| Crystal | Space group | Theory | Entropy of lattice vibrations at 50 K [J/(mol K)] | Entropy of lattice vibrations at 100 K [J/(mol K)] | Entropy of lattice vibrations at 200 K [J/(mol K)] | Entropy of lattice vibrations at 298 K [J/(mol K)] | Entropy of lattice vibrations at 600 K [J/(mol K)] | Entropy of lattice vibrations at 1000 K [J/(mol K)] |
|---|---|---|---|---|---|---|---|---|
| AuCu3-type ScIn3 | Pm-3m, no. 221 | r²SCAN | 25.6 | 70.8 | 131.6 | 170.0 | 238.8 | 289.6 |
| V4AlC3 MAX phase | P6_3/mmc, no. 194 | r²SCAN | 1.6 | 16.0 | 66.4 | 116.0 | 230.4 | 326.4 |
| CoMnCr4S8 | F-43m, no. 216 | r²SCAN | 17 | 77 | 221 | 336 | 564 | 739 |
| AgHg2BSe4 | I-4, no. 82 | r2SCAN+rVV10 | 84.0 | 160.8 | 267.2 | 338.4 | 471.2 | 572.0 |
| Zn2Al2S5 | P2_1, no. 4 | r²SCAN | 19.8 | 68.4 | 161.1 | 233.1 | 378.0 | 490.5 |
| Hf3BN2 | Immm, no. 71 | r²SCAN | 9.0 | 36.0 | 87.6 | 129.6 | 220.2 | 293.4 |
| MgCd2Se2S | Cmc2_1, no. 36 | r2SCAN+rVV10 | 38.4 | 89.4 | 168.6 | 222.6 | 323.4 | 399.6 |
| CaMg2Ga2N4 | Cm | r²SCAN | 6.3 | 32.4 | 99.9 | 160.2 | 294.3 | 403.2 |